Formula & Space group & Method & Unit cell volume (Z = 2) [Å³] \\
\hline
Al1 As1 S1 Zn1 & Cm, no. 8 & PET-OMat-S (machine-learned potential) & 175.6 \\